DFT results

Formula, Symmetry, Case, Method, Remark, Result
α-quartz silicon dioxide, P3221, As(Si)–O(i) pair, DFT-r2SCAN, -, binding energy (positive if they attract) (As_Si(+1) + O_i(0) → As_Si–O_i(+1)) 0.12 eV; binding energy (positive if they attract) (As_Si(+1) + O_i(-1) → As_Si–O_i(0)) 1.97 eV; binding energy (positive if they attract) (As_Si(0) + O_i(-1) → As_Si–O_i(-1)) 3.30 eV
gallium(III) arsenide (GaAs), -, As(Ga)–Te(As) pair, DFT-HSE06, -, binding energy (positive if they attract) (Fermi level at the valence band's top) -0.86 eV; binding energy (positive if they attract) (Fermi level at mid-gap) 0.30 eV; binding energy (positive if they attract) (Fermi level at the conduction band's bottom) 0.49 eV; binding energy (positive if they attract) (between neutral defects) 0.49 eV
4H-silicon carbide, P63mc, B(C)–Ge(Si) pair, DFT-HSE06, -, binding energy (positive if they attract) (B_C(+1) + Ge_Si(0) → B_C–Ge_Si(+1)) 0.19 eV; binding energy (positive if they attract) (B_C(0) + Ge_Si(0) → B_C–Ge_Si(0)) 0.18 eV; binding energy (positive if they attract) (B_C(-1) + Ge_Si(0) → B_C–Ge_Si(-1)) 0.16 eV
corundum (aluminium oxide), -, C(Al)–Zn(Al) pair, DFT-r2SCAN, C_Al–Zn_Al(-3) has rearranged away from the named sites; the host may rearrange around C_Al–Zn_Al(-3); the host may rearrange around C_Al(-2), binding energy (positive if they attract) (C_Al(-2) + Zn_Al(-1) → C_Al–Zn_Al(-3)) 0.11 eV
m-hafnium dioxide, -, N(O)–S(O) pair, PBE0, the host may rearrange around N_O–S_O(+3); a level of N_O–S_O may be missing, binding energy (positive if they attract) (N_O(+1) + S_O(+2) → N_O–S_O(+3)) 2.15 eV
gallium(III) nitride (GaN), -, F(i)–F(i) pair, DFT-r2SCAN, F_i can rearrange into a lower defect, binding energy (positive if they attract) (F_i(-1) + F_i(0) → F_i–F_i(-1)) 1.48 eV; binding energy (positive if they attract) (F_i(-1) + F_i(-1) → F_i–F_i(-2)) 0.01 eV
m-zirconium oxide, -, Al(Zr)–Mg(Zr) pair, DFT-HSE06, the host may rearrange around Al_Zr–Mg_Zr(+2); the host may rearrange around Al_Zr(+1); the host may rearrange around Mg_Zr(+1), binding energy (positive if they attract) (Al_Zr(+1) + Mg_Zr(+1) → Al_Zr–Mg_Zr(+2)) 0.87 eV
2H-MoS2, P63/mmc, C on S's site next to O on S's site, DFT-r2SCAN, C_S–O_S(-1) has its parts in two layers, binding energy (positive if they attract) (C_S(-1) + O_S(0) → C_S–O_S(-1)) -0.02 eV
silicon (Si), -, Sn(Si)–Fe(i) pair, DFT-HSE06, -, binding energy (positive if they attract) (Fermi level at the valence band's top) 0.08 eV; binding energy (positive if they attract) (Fermi level at mid-gap) 0.08 eV; binding energy (positive if they attract) (Fermi level at the conduction band's bottom) -0.05 eV; binding energy (positive if they attract) (between neutral defects) -0.05 eV
α-quartz GeO2, P3121, P on Ge's site next to a vacancy of O, DFT-r2SCAN, the host may rearrange around P_Ge(-1), binding energy (positive if they attract) (P_Ge(-1) + v_O(0) → P_Ge–v_O(-1)) 0.02 eV